{"compound": "rutile-type iridium dioxide", "method": "GGA-PBEsol", "c-axis resistivity scaling figure of merit (ρ_0λ) [10⁻¹⁶ Ω m²]": 15.48}
{"compound": "Ti₂TaRu₃", "space_group": "P4/mmm", "method": "GGA-PBEsol", "c-axis resistivity scaling figure of merit (ρ_0λ) [10⁻¹⁶ Ω m²]": 15.95, "Poisson's ratio from the Hill-averaged bulk and shear moduli": 0.318, "v_L (polycrystal) [km/s]": 5.860, "S-wave velocity of the polycrystalline material [km/s]": 3.027, "Debye temperature Θ_D from the average sound velocity [K]": 413.1}
{"compound": "B2 ZrRu", "space_group": "Pm-3m", "system": "+3% biaxial strain in the (001) plane, other dimensions held", "method": "GGA-PBEsol", "c-axis resistivity scaling figure of merit (ρ_0λ) [10⁻¹⁶ Ω m²]": 17.71, "strain energy [meV/atom]": 41.45, "half-trace of the in-plane stress tensor (compression negative) [GPa]": 12.38}
{"compound": "rock-salt TiC", "space_group": "Fm-3m", "system": "+2.4% biaxial strain in the (001) plane", "method": "r²SCAN", "c-axis resistivity scaling figure of merit (ρ_0λ) [10⁻¹⁶ Ω m²]": 24.34, "strain energy [meV/atom]": 19.80, "half-trace of the in-plane stress tensor (compression negative) [GPa]": 12.43}
{"compound": "AlB2-type titanium diboride", "system": "under biaxial strain of -4.5% in the (0001) plane", "method": "GGA-PBEsol", "c-axis resistivity scaling figure of merit (ρ_0λ) [10⁻¹⁶ Ω m²]": 22.71, "strain energy [meV/atom]": 81.26, "half-trace of the in-plane stress tensor (compression negative) [GPa]": -37.34}
{"compound": "Ta₂W₃", "space_group": "R3̄m", "method": "r²SCAN", "c-axis resistivity scaling figure of merit (ρ_0λ) [10⁻¹⁶ Ω m²]": 12.89}
{"compound": "B2 MgPd", "system": "under biaxial strain of -1% in the (001) plane", "method": "RPBE", "c-axis resistivity scaling figure of merit (ρ_0λ) [10⁻¹⁶ Ω m²]": 8.607, "half-trace of the in-plane stress tensor (compression negative) [GPa]": 0.556}
{"compound": "L1₁-ordered PtCu", "system": "under biaxial strain of +3% in the (0001) plane", "method": "r²SCAN", "c-axis resistivity scaling figure of merit (ρ_0λ) [10⁻¹⁶ Ω m²]": 18.87, "strain energy [meV/atom]": 25.74, "half-trace of the in-plane stress tensor (compression negative) [GPa]": 9.602}
{"compound": "Ag₂BC₂", "space_group": "I4/mmm", "system": "same cell size and shape as Sc₂BC₂", "method": "r²SCAN", "c-axis resistivity scaling figure of merit (ρ_0λ) [10⁻¹⁶ Ω m²]": 12.04}
{"compound": "RuNi", "space_group": "P4/mmm", "method": "GGA-PBEsol", "c-axis resistivity scaling figure of merit (ρ_0λ) [10⁻¹⁶ Ω m²]": 4.505}
{"compound": "CuAl2-type AgIn₂", "method": "GGA-PBEsol", "c-axis resistivity scaling figure of merit (ρ_0λ) [10⁻¹⁶ Ω m²]": 10.18}
{"compound": "NaAg₂", "space_group": "Fd3̄m", "system": "under biaxial strain of +1% in the (001) plane", "method": "r²SCAN", "c-axis resistivity scaling figure of merit (ρ_0λ) [10⁻¹⁶ Ω m²]": 13.68}
{"compound": "AlB2-type zirconium boride", "space_group": "P6/mmm", "system": "pressure: 2.5 GPa", "method": "r²SCAN", "c-axis resistivity scaling figure of merit (ρ_0λ) [10⁻¹⁶ Ω m²]": 23.96}
{"compound": "Ti2WRu3", "space_group": "P4/mmm", "method": "r²SCAN", "c-axis resistivity scaling figure of merit (ρ_0λ) [10⁻¹⁶ Ω m²]": 14.84}